First-principles data

Compound & Space group & Functional & Result \\
\hline
InAu$_3$Sr$_4$ & Pmm2 & r2SCAN meta-GGA & per-atom electron population of the occupied Au(5d) states 9.8; centroid of the occupied Au 5d PDOS (E$_F$ = 0) -4.66 eV; per-atom electron population of the occupied In(5s) states 1.7; centroid of the occupied In 5s PDOS (E$_F$ = 0) -5.34 eV; per-atom electron population of the occupied In(5p) states 3.0; centroid of the occupied In 5p PDOS (E$_F$ = 0) -1.46 eV \\
AgSnF6 & P-1 & r2SCAN meta-GGA & per-atom electron population of the occupied Ag(4d) states 9.3; centroid of the occupied Ag 4d PDOS (E$_{VBM}$ = 0) -2.11 eV; per-atom electron population of the occupied Sn(5s) states 0.5; centroid of the occupied Sn 5s PDOS (E$_{VBM}$ = 0) -6.87 eV; per-atom electron population of the occupied Sn(5p) states 0.6; centroid of the occupied Sn 5p PDOS (E$_{VBM}$ = 0) -4.33 eV \\
CuCoLa$_2$N & P4/mmm & r2SCAN meta-GGA & per-atom electron population of the occupied La(5d) states 2.1; centroid of the occupied La 5d PDOS (E$_F$ = 0) -2.21 eV; per-atom electron population of the occupied La(4f) states 0.2; centroid of the occupied La 4f PDOS (E$_F$ = 0) -1.91 eV; per-atom electron population of the occupied Co(3d) states 7.6; centroid of the occupied Co 3d PDOS (E$_F$ = 0) -2.27 eV \\
AlNiScN & P4/nmm & r2SCAN meta-GGA & per-atom electron population of the occupied Sc(3d) states 1.6; centroid of the occupied Sc 3d PDOS (E$_F$ = 0) -3.65 eV; per-atom electron population of the occupied Ni(3d) states 8.9; centroid of the occupied Ni 3d PDOS (E$_F$ = 0) -2.04 eV; per-atom electron population of the occupied Al(3p) states 2.0; centroid of the occupied Al 3p PDOS (E$_F$ = 0) -3.81 eV \\
Ca$_6$Te$_5$ & C2/m & r2SCAN+rVV10 & per-atom electron population of the occupied Te(5s) states 1.9; centroid of the occupied Te 5s PDOS (E$_{VBM}$ = 0) -11.70 eV; per-atom electron population of the occupied Te(5p) states 5.4; centroid of the occupied Te 5p PDOS (E$_{VBM}$ = 0) -3.27 eV \\
C$_7$H$_7$N$_3$OS & P$\bar{1}$ & r2SCAN+rVV10 & per-atom electron population of the occupied C(2p) states 2.6; centroid of the occupied C 2p PDOS (E$_{VBM}$ = 0) -5.12 eV; per-atom electron population of the occupied H(1s) states 0.6; centroid of the occupied H 1s PDOS (E$_{VBM}$ = 0) -5.04 eV; per-atom electron population of the occupied O(2p) states 4.7; centroid of the occupied O 2p PDOS (E$_{VBM}$ = 0) -3.02 eV \\
Ti$_2$TeS$_3$ & Pm & r2SCAN+rVV10 & per-atom electron population of the occupied Ti(3d) states 2.7; centroid of the occupied Ti 3d PDOS (E$_F$ = 0) -3.31 eV; per-atom electron population of the occupied Te(5s) states 1.9; centroid of the occupied Te 5s PDOS (E$_F$ = 0) -11.13 eV; per-atom electron population of the occupied Te(5p) states 4.2; centroid of the occupied Te 5p PDOS (E$_F$ = 0) -2.61 eV \\
C$_{18}$H$_{15}$ISn & P$\bar{1}$ & r2SCAN+rVV10 & per-atom electron population of the occupied Sn(5s) states 1.1; centroid of the occupied Sn 5s PDOS (E$_{VBM}$ = 0) -6.70 eV; per-atom electron population of the occupied Sn(5p) states 1.9; per-atom electron population of the occupied C(2p) states 3.2; per-atom electron population of the occupied H(1s) states 0.7; centroid of the occupied H 1s PDOS (E$_{VBM}$ = 0) -5.01 eV \\
Fe$_2$Bi$_2$O$_7$ & Fd$\bar{3}$m & r2SCAN+U & per-atom electron population of the occupied Bi(6s) states 1.8; centroid of the occupied Bi 6s PDOS (E$_F$ = 0) -8.13 eV; per-atom electron population of the occupied Bi(6p) states 1.2; centroid of the occupied Bi 6p PDOS (E$_F$ = 0) -4.14 eV; per-atom electron population of the occupied Fe(3d) states 5.6; centroid of the occupied Fe 3d PDOS (E$_F$ = 0) -5.98 eV \\
Ir$_2$CaP$_2$ & P3$_2$21 & r2SCAN meta-GGA & per-atom electron population of the occupied Ir(5d) states 8.0; centroid of the occupied Ir 5d PDOS (E$_{VBM}$ = 0) -3.71 eV; per-atom electron population of the occupied P(3p) states 3.7; centroid of the occupied P 3p PDOS (E$_{VBM}$ = 0) -5.03 eV \\
Ir$_5$MoTi$_4$ & P4/mmm & r2SCAN meta-GGA & per-atom electron population of the occupied Ti(3d) states 2.8; centroid of the occupied Ti 3d PDOS (E$_F$ = 0) -2.77 eV; per-atom electron population of the occupied Mo(4d) states 5.2; centroid of the occupied Mo 4d PDOS (E$_F$ = 0) -3.00 eV; per-atom electron population of the occupied Ir(5d) states 7.9; centroid of the occupied Ir 5d PDOS (E$_F$ = 0) -3.56 eV \\
NiPd8Ga2 & C2/m & r2SCAN meta-GGA & per-atom electron population of the occupied Ni(3d) states 8.7; centroid of the occupied Ni 3d PDOS (E$_F$ = 0) -1.68 eV; per-atom electron population of the occupied Pd(4d) states 9.3; centroid of the occupied Pd 4d PDOS (E$_F$ = 0) -2.76 eV; per-atom electron population of the occupied Ga(4s) states 1.1; centroid of the occupied Ga 4s PDOS (E$_F$ = 0) -7.20 eV \\
Sn$_2$ZrSc$_3$ & Cmmm & r2SCAN meta-GGA & per-atom electron population of the occupied Sc(3d) states 1.8; centroid of the occupied Sc 3d PDOS (E$_F$ = 0) -1.47 eV; per-atom electron population of the occupied Zr(4d) states 3.2; centroid of the occupied Zr 4d PDOS (E$_F$ = 0) -1.28 eV; per-atom electron population of the occupied Sn(5s) states 1.4; centroid of the occupied Sn 5s PDOS (E$_F$ = 0) -7.73 eV \\
Sm$_2$LaTl$_3$Te$_6$ & C2/m & r2SCAN+rVV10 & per-atom electron population of the occupied Tl(6s) states 1.9; centroid of the occupied Tl 6s PDOS (E$_{VBM}$ = 0) -5.20 eV; per-atom electron population of the occupied Tl(6p) states 1.0; per-atom electron population of the occupied La(5d) states 1.8; per-atom electron population of the occupied La(4f) states 0.2; centroid of the occupied La 4f PDOS (E$_{VBM}$ = 0) -1.76 eV \\
Pt$_2$Ni$_8$Sb & C2/m & r2SCAN meta-GGA & per-atom electron population of the occupied Sb(5p) states 3.6; centroid of the occupied Sb 5p PDOS (E$_F$ = 0) -5.41 eV \\
Zn$_2$NpO$_{10}$P$_2$ & C2/m & r2SCAN+U & per-atom electron population of the occupied P(3p) states 1.0; centroid of the occupied P 3p PDOS (E$_{VBM}$ = 0) -5.18 eV; per-atom electron population of the occupied O(2p) states 4.9; centroid of the occupied O 2p PDOS (E$_{VBM}$ = 0) -2.98 eV \\
Rh$_4$La$_2$SbAs$_3$ & P$\bar{4}$m2 & r2SCAN meta-GGA & per-atom electron population of the occupied La(5d) states 2.2; centroid of the occupied La 5d PDOS (E$_F$ = 0) -2.68 eV; per-atom electron population of the occupied La(4f) states 0.2; centroid of the occupied La 4f PDOS (E$_F$ = 0) -1.94 eV; per-atom electron population of the occupied Rh(4d) states 8.4; centroid of the occupied Rh 4d PDOS (E$_F$ = 0) -2.82 eV \\
AuSrAs$_2$ & Cmcm & r2SCAN meta-GGA & per-atom electron population of the occupied Au(5d) states 9.6; centroid of the occupied Au 5d PDOS (E$_F$ = 0) -5.08 eV; per-atom electron population of the occupied As(4s) states 1.8; centroid of the occupied As 4s PDOS (E$_F$ = 0) -10.99 eV; per-atom electron population of the occupied As(4p) states 3.9; centroid of the occupied As 4p PDOS (E$_F$ = 0) -3.26 eV \\